Calculated properties

With hybrid DFT (HSE06), we obtain for K2Pb3MnO8 [R3m] a cell volume V (hexagonal axes, Z = 3) of 744.7 Å³. With SOGGA, we obtain for stannite Cu2HgSnSe4 [I-42m] a cell volume V (16 atoms) of 382.2 Å³. With WC, we obtain for the potassium rubidium gold phosphide K3RbAu2P2 [#6] a cell volume V of 224.3 Å³ and a number of atoms in the cell of 8. With DFT (r2SCAN), we obtain for Sr2LuSbO6 [C2/m] a cell volume V (20 atoms) of 275.0 Å³. Calculations on GaIn2SbAs2 [I-4m2] with PBE+D3(BJ) yield a cell volume V (12 atoms) of 343.4 Å³ and a volume per atom of 28.61 Å³. With r2SCAN+rVV10, we obtain for Mg1 P1 S4 Tl1 [#23] a cell volume V of 357.7 Å³ and a number of atoms in the cell of 14. Calculations on ZrNiAgAl intermetallic [#187] with DFT (PBEsol) yield a cell volume V (Z = 2) of 129.4 Å³. With DFT (r2SCAN), we obtain for KRb2Cu3P2 [R-3m] a cell volume V (hexagonal axes) of 604.8 Å³ and a number of atoms in the cell of 24. With r2SCAN+rVV10, we obtain for monoclinic MnSb2S4 [C2/m] a cell volume V (Z = 4) of 657.2 Å³ and a volume per atom of 23.47 Å³. With SCAN, we obtain for δ-tantalum nitride [#225] a cell volume V of 84.06 Å³, a number of atoms in the cell of 8 and a volume per atom of 10.51 Å³. Calculations on the magnesium zinc oxide MgZnO2 [#65] with rigid-ion Morse (force field) yield a cell volume V of 198.1 Å³ and a number of atoms in the cell of 16. With r2SCAN+rVV10, we obtain for Bi1 Cs1 Mg1 O6 Te1 [#149] a cell volume V of 192.3 Å³ and a number of formula units Z of 1. With hybrid DFT (HSE06), we obtain for the titanium vanadium molybdenum nitride TiV2MoN4 [#156] a cell volume V of 71.86 Å³ and a number of formula units Z of 1. Calculations on Au3Ga3Bi2 intermetallic [#25] with PET-OMAD-S (machine-learned potential) yield a cell volume V (Z = 1) of 186.6 Å³ and a volume per atom of 23.33 Å³. With PET-MAD-S 1.6 (machine-learned potential), we obtain for BaPdCuGa intermetallic [#160] a cell volume V (hexagonal axes, 12 atoms) of 279.1 Å³. With DFT (PBEsol), we obtain for the calcium platinum nitride CaPtN [#131] a cell volume V of 98.49 Å³ and a number of formula units Z of 2.